DFT results

matlockite-type calcium hydride bromide, at 300 K / r2SCAN+rVV10 / cubic-to-harmonic force ratio in percent at classical thermal displacements 19 / Γ$_{4ph}$ as a percentage of Γ$_{total}$ for heat-carrying phonons 7 / wave-like tunneling share of κ$_L$ in percent 3
Zr$_3$Ag$_2$Zn (space group P4/mmm) / r2SCAN / average Bader volume per Zr atom 16.9 Å^3 / average Bader volume per Ag atom 23.5 Å^3 / average Bader volume per Zn atom 19.8 Å^3
LaPd$_6$Bi (space group P4/mmm) / r2SCAN / elastic constant C$_{11}$ 177 GPa / elastic constant C$_{12}$ 99.3 GPa / elastic constant C$_{13}$ 108 GPa / elastic constant C$_{33}$ 172 GPa / elastic constant C$_{44}$ 51.8 GPa / elastic constant C$_{66}$ 40.7 GPa
beta-zirconium tetrafluoride / r2SCAN / average Bader volume per Zr atom 9.3 Å^3 / average Bader volume per F atom 12.7 Å^3